First-principles data

At the r²SCAN level, Au1 Ni2 Pd3 (P4/mmm, No. 123) shows an E_hull of 39 meV atom⁻¹, a cohesive energy of 4.18 eV atom⁻¹, an electronic DOS g(EF) of 0.99 per eV per atom, a band-structure Sommerfeld coefficient γ_band of 13.98 mJ/(mol K²), a calculated density of 12.5 g cm⁻³ and a ΔEf with SOC of -0.011 eV atom⁻¹. According to r²SCAN, GaCr3VSe8 (R3m) has an E_hull of 10 meV atom⁻¹, a cohesive energy of 3.76 eV atom⁻¹, an electronic DOS g(EF) of 0.32 per eV per atom, a band-structure Sommerfeld coefficient γ_band of 9.9 mJ/(mol K²) and a calculated density of 5.39 g cm⁻³. According to r²SCAN, Al3 Ir4 Nb1 (P4/mmm, No. 123) has an E_hull of 0.0 meV atom⁻¹, a cohesive energy of 6.69 eV atom⁻¹, an electronic DOS g(EF) of 0.22 per eV per atom, a band-structure Sommerfeld coefficient γ_band of 4.08 mJ/(mol K²), a calculated density of 13.97 g cm⁻³ and a ΔEf with SOC of -0.950 eV atom⁻¹. According to r²SCAN, Ni4Rh3Ir4 (Immm) has an E_hull of 35 meV atom⁻¹, a cohesive energy of 5.75 eV atom⁻¹, an electronic DOS g(EF) of 1.08 per eV per atom, a band-structure Sommerfeld coefficient γ_band of 27.9 mJ/(mol K²), a calculated density of 15.45 g cm⁻³ and a ΔEf with SOC of 0.004 eV atom⁻¹. At the r2SCAN+rVV10 level, HfVTe4 (P2/m) shows an E_hull of 79 meV atom⁻¹, a cohesive energy of 4.29 eV atom⁻¹, an electronic DOS g(EF) of 0.35 per eV per atom, a band-structure Sommerfeld coefficient γ_band of 4.86 mJ/(mol K²), a calculated density of 7.04 g cm⁻³ and a ΔEf with SOC of -0.688 eV atom⁻¹. At the r²SCAN level, La6 N1 Ru2 (P21/c, No. 14) shows an E_hull of 25 meV atom⁻¹, a cohesive energy of 5.10 eV atom⁻¹, an electronic DOS g(EF) of 0.76 per eV per atom, a band-structure Sommerfeld coefficient γ_band of 16.11 mJ/(mol K²) and a calculated density of 7.06 g cm⁻³. At the r²SCAN level, Co1 Fe2 N1 Pd1 (P4/mmm, No. 123) shows an E_hull of 31 meV atom⁻¹, a cohesive energy of 4.73 eV atom⁻¹, an electronic DOS g(EF) of 0.53 per eV per atom, a band-structure Sommerfeld coefficient γ_band of 6.25 mJ/(mol K²) and a calculated density of 8.59 g cm⁻³. At the r²SCAN level, B1 Pt6 Sn2 (C2/m, No. 12) shows an E_hull of 79 meV atom⁻¹, a cohesive energy of 5.53 eV atom⁻¹, an electronic DOS g(EF) of 0.28 per eV per atom, a band-structure Sommerfeld coefficient γ_band of 5.85 mJ/(mol K²), a calculated density of 16.26 g cm⁻³ and a ΔEf with SOC of -0.281 eV atom⁻¹.